Ba2Sc2Au2Te5Se (space group Pm); DFT (PBEsol); unit cell volume: 346.9 Å³; number of formula units Z: 1; volume per atom: 28.90 Å³
lanthanum rhodium aluminum silicide (La2Rh2AlSi) (space group P4mm); hybrid DFT (HSE06); cell volume V (6 atoms): 132.2 Å³
livingstonite HgSb4S8; DFT (PBE); volume of the unit cell (Z = 8): 2684 Å³
intermetallic LiTiPdAl (space group F-43m); DFT (PBEsol); cell volume V (Z = 4): 225.9 Å³
aluminum indium nitride (Al2InN3) (space group I4/mmm); DFT (PBE); unit cell volume (12 atoms): 122.4 Å³
AlSiP (space group R3m); DFT (r2SCAN); volume of the unit cell (hexagonal axes): 369.5 Å³; number of atoms in the cell: 18
sodium gold oxide (NaAu2O4) (space group I41/a); DFT (r2SCAN); unit-cell volume: 382.5 Å³; number of atoms in the cell: 28
intermetallic Ba2SrAg (space group P4mm); DFT (r2SCAN); unit cell volume: 185.3 Å³; number of formula units Z: 1; volume per atom: 46.32 Å³
calcium platinum nickel silicide (CaPtNiSi2) (space group I-4m2); hybrid DFT (HSE06); unit cell volume: 162.2 Å³; number of atoms in the cell: 10
intermetallic Nb2W (space group I4/mmm); rMS-RPBEl; cell volume (6 atoms): 102.4 Å³; volume per atom: 17.07 Å³
6H-SiC (space group P63mc); PET-OMAD-S (machine-learned potential); unit-cell volume: 124.2 Å³; number of atoms in the cell: 12
indium gallium nitride (In5Ga3N8) (space group C2/m); GFN1-xTB (tight binding); cell volume: 416.1 Å³; number of formula units Z: 2; volume per atom: 13.00 Å³
Y11Zn4Al9 (space group Cmmm); DFT (r2SCAN); unit-cell volume (Z = 2): 1083 Å³; volume per atom: 22.56 Å³
lithium thallium selenide (Li4TlSe) (space group Cmcm); DFT (PBE); unit cell volume (24 atoms): 453.1 Å³
TaNb3As4Se4 (space group C2); DFT (r2SCAN); conventional cell volume: 456.0 Å³; number of atoms in the cell: 24; volume per atom: 19.00 Å³
cadmium manganese telluride (CdMn3Te4) (space group I-42m); DFT (r2SCAN); cell volume V: 517.8 Å³; number of formula units Z: 2
copper silver vanadium telluride (CuAg2VTe4) (space group P-42m); DFT (PBEsol); conventional cell volume (Z = 1): 227.5 Å³
cadmoselite (cadmium selenide); vdW-DF-C09; cell volume: 114.1 Å³; number of atoms in the cell: 4
W12O35S (space group P4mm); hybrid DFT (HSE06); unit-cell volume (48 atoms): 709.0 Å³
Ba2H3Br (space group P-3m1); r²SCAN+D4; cell volume: 129.4 Å³; number of formula units Z: 1; volume per atom: 21.57 Å³
B2 ZrRu (space group Pm-3m); DFT (r2SCAN); volume of the unit cell (Z = 1): 34.64 Å³
SrPbTi2O6 (space group P4/mmm); DFT (PBE); unit cell volume (Z = 1): 123.7 Å³
barium strontium titanium oxide (Ba2SrTi3O9) (space group Cmm2); DFT (PBEsol); unit cell volume: 372.6 Å³; number of formula units Z: 2; volume per atom: 12.42 Å³
zinc nickel phosphide (ZnNiP) (space group F-43m); WC; cell volume (Z = 4): 161.2 Å³